First-principles data

When bismuth copper oxytelluride (No. 129) is calculated with r2SCAN+SOC (remark: The undoped crystal's own electrons and holes change the coefficient by 10 μV/K or more up to 10²⁰ per cm³ at 300 K, up to 10²⁰ at 600 K and up to 10²¹ at 900 K, and the second set's often at heavier doping and lower temperature too. Those values, of which some even have their sign reversed, hang on the overlap, and on giving electrons and holes the same relaxation time. r2SCAN can close a real gap. HSE06 gives these bands a gap of 0.20 eV), the σ/τ (undoped, 300 K) is 7.0 ×10¹⁸ per Ω m s, the σ/τ (undoped, 600 K) is 16 ×10¹⁸ per Ω m s and the σ/τ (undoped, 900 K) is 26 ×10¹⁸ per Ω m s.
We ran DFT-HSE06 on W on In's site in bixbyite In2O3 (Ia-3) (remark: at or just beyond a band edge in HSE06) and found that its transition level ε(+2/+3) measured from the VBM is 2.62 eV and its transition level ε(+2/+3) measured down from the CBM is -0.01 eV.
We ran DFT-r2SCAN on TiNbSnC (No. 186) and found that its electric field gradient Vzz at Ti is 2.01 ×10²¹ V/m², its ηQ(Ti) is 0.00, its magnitude of the Ti quadrupole coupling constant is 12.0 MHz, its frequency of the uppermost Ti NQR line is 2.58 MHz, its electric field gradient Vzz at Nb is 2.49 ×10²¹ V/m² and its ηQ(Nb) is 0.00.
We ran r2SCAN+rVV10 on Fm-3m YP(100) on Pm-3m BaSnO3(100), fit 2 and found that its shortest interatomic distance across the interface is 2.17 Å and its interface dipole is -0.0810 eV.
When Y5Sn11 (No. 71) is calculated with DFT-r2SCAN, the rigidity modulus is 35.5 GPa, the Young's modulus of elasticity is 89.7 GPa, the ν is 0.26, the mass density is 6.95 g/cm3, the bulk modulus under hydrostatic loading is 62.2 GPa and the universal anisotropic index is 0.54.
We ran r2SCAN+rVV10 on 4H-tin disulfide (at 300 K) and found that its lattice thermal conductivity along the a axis within a single 100 nm grain is 9.4 W/m-K, its intragranular κ_lat along the b axis (grain size 100 nm) is 9.4 W/m-K and its lattice thermal conductivity κL of an individual 100 nm crystallite along the c axis is 0.87 W/m-K.
When CsGeTaS5 (No. 2) (at 1 GPa) is calculated with DFT-r2SCAN, the longest S–neighbour distance in the first coordination sphere is 2.575 Å and the volumetric strain is -6.025 %.
We ran DFT-r2SCAN on CaNiCuZn (No. 160) and found that its spectral width of the indefinite-permittivity range is 0.00 eV and its average interband ε₂ between 800 and 2500 nm is 18.
We ran DFT-r2SCAN on NiIrGe2 (No. 26) and found that its color coordinate L* is 76, its CIELAB a* is 2, its colour coordinate b* is 2 and its metric chroma C*ab is 2.
When Bi2Fe2O7 (No. 46) is calculated with DFT-r2SCAN, the rigidity modulus is 60 GPa and the Young's modulus of elasticity is 153 GPa.
When Ni4Au2Sn7 (No. 12) is calculated with DFT-r2SCAN, the unscreened plasma energy of the conduction electrons is 4.83 eV, the lowest bare plasma energy over all polarisations is 3.22 eV, the lowest plasmon energy is 14.22 eV, the plasmonic FOM (−Re ε/Im ε) at 633 nm is 0.11, the percentage of solar radiation absorbed by an opaque slab is 36 % and the daylight transmittance of a 10 nm film is 19 %.
We ran DFT-r2SCAN on KNaO (No. 129) (at 300 K) and found that its third-order force as a percentage of the second-order force for classical thermal displacements is 22, its four-phonon percentage of the total scattering rate of heat-carrying phonons is 28 and its coherence contribution to lattice thermal conductivity in percent is 15.
We ran DFT-HSE06 on Pd6AgAl2 (No. 69) and found that its computed band gap Eg is 0.00 eV.
In experiments on MoO2.4F0.6 (alloy, cubic ReO3 structure, Pm-3m), the density is 4.22 g/cm³ (X-ray density from cell). We ran r2SCAN+U on Mo5O12F3 (P1) and found that its E_hull is 4 meV/atom and its mass density is 4.23 g/cm3.
When Sr3GeN3(01-12) surface (No. 148) (Sr termination above N, from the bulk band edges) is calculated with DFT-r2SCAN, the valence band maximum below the vacuum level is 2.91 eV.
We ran DFT-r2SCAN on Cd5MgS4TeSe (Pm) (remark: doubtful) and found that its average ε∞ is 5.648 and its static refractive index n(0) averaged over directions is 2.377.
When FeRh5 (No. 12) is calculated with DFT-r2SCAN, the magnetic moment is 0.00 Bohr magnetons per atom.
When the Cl(i) defect in a-ZnSnO3 (mean over sites) is calculated with DFT-HSE06 (remark: this method missed its lab check; a learned potential made the glass; only 2 of 6 sites gave a value), the vertical charge transition level above the VBM, charge 0 to +1 is -0.15 eV, the EC − Et, vertical transition 0 → +1 is 2.60 eV, the vertical charge transition level above the VBM, charge -1 to 0 is 0.09 eV and the EC − Et, vertical transition -1 → 0 is 2.49 eV.
We ran DFT-PBEsol on Ca2Ge3O8(110) surface (No. 12) (5.1 Å film) and found that its surface electron affinity is 3.97 eV.
We ran DFT-r2SCAN on HfZrTiPd4As4 (No. 6) and found that its elastic stiffness constant C44 is 55.1 GPa, its elastic stiffness constant C55 is 51.4 GPa, its elastic stiffness constant C66 is 69.5 GPa, its elastic stiffness constant C15 is -1.5 GPa, its elastic stiffness constant C25 is 3.4 GPa and its elastic stiffness constant C35 is 5.1 GPa.
When BaRu2P2 (No. 139) is calculated with DFT-r2SCAN, the E_form is -1.08 eV/atom.
When Sr5SnSe6 (C2/m) is calculated with r2SCAN+rVV10, the effective mass mn* for electrons 7° away from [10−1] is 0.42 m_0 and the electron mass transverse to that direction is 0.41 m_0.
When RuAl2 (No. 70) is calculated with DFT-r2SCAN, the pressure dependence ∂νi/∂P of the highest-frequency vibration is 3.4 cm-1/GPa, the Gruneisen parameter of the highest phonon mode is 1.31, the lowest mode Grüneisen parameter γi, excluding modes below 50 cm-1 is 0.8 and the incompressibility is 183 GPa.
We ran r2SCAN+U on titanium(IV) sulfite (No. 14) and found that its band gap pressure coefficient is -76.5 meV/GPa, its computed hydrostatic deformation potential of the gap (dE_g/dlnV) is 2.05 eV, its computed rate of change of the minimum vertical gap with the natural logarithm of volume is 2.23 eV and its bulk modulus under hydrostatic loading is 26.8 GPa.